Simulation summary

Calculations on orthorhombic LiRhTl2 (Cmcm, orthorhombic) with r2SCAN yield a net magnetic moment of 0.00 μB/formula unit. With PBE, we obtain for LiBaPt (P63/mmc) a net magnetic moment of 0.00 μB/formula unit.